Computed values

PET-OMat-S+D3(BJ) (machine-learned potential) run on BeCuGaSe3 [Cc] finished: volume of the unit cell = 477.0 Å³, number of atoms in the cell = 24
PBEsol run on HfZr2TiO8 [Imm2] finished: volume of the unit cell (24 atoms) = 288.7 Å³
r2SCAN+rVV10 run on Na2GeP2S6 [P312] finished: volume of the unit cell = 245.5 Å³, number of atoms in the cell = 11
r2SCAN+U run on Sr7Cu8VO16 [Imm2] finished: volume of the unit cell (64 atoms) = 825.0 Å³
BEEF-vdW run on Y5Sn3 [P63/mcm] finished: volume of the unit cell (Z = 2) = 459.8 Å³, volume per atom = 28.74 Å³
rev-vdW-DF2 run on Ba3GeS5 [Pnma] finished: volume of the unit cell (Z = 4) = 983.2 Å³
r²SCAN run on Mn13Fe2 [P-1] finished: volume of the unit cell = 211.6 Å³, number of atoms in the cell = 15
PBEsol run on CsSrBr3 [Pnma] finished: volume of the unit cell (Z = 4) = 788.3 Å³
PBEsol run on Ba4Zn2PNAs2 [Pm] finished: volume of the unit cell = 277.8 Å³, number of atoms in the cell = 10
r²SCAN run on RbFeIrAs2 [I-4m2] finished: volume of the unit cell = 224.6 Å³, number of atoms in the cell = 10
PBEsol run on GaIn2P3 [P3m1] finished: volume of the unit cell (Z = 1) = 141.7 Å³
r2SCAN+rVV10 run on Tl2GeBr4 [C2/m] finished: volume of the unit cell = 432.3 Å³, number of formula units Z = 2
PBEsol run on RuSn [Cmmm] finished: volume of the unit cell = 231.5 Å³, number of formula units Z = 6
r²SCAN run on V5C3P2 [R-3m] finished: volume of the unit cell (hexagonal axes) = 317.8 Å³, number of atoms in the cell = 30, volume per atom = 10.59 Å³
r²SCAN run on La3Nb2Ge2 [P4/mmm] finished: volume of the unit cell = 182.4 Å³, number of atoms in the cell = 7
r²SCAN run on ordered PbCdS1.5Te0.5 [Amm2] finished: volume of the unit cell (16 atoms) = 491.6 Å³, volume per atom = 30.72 Å³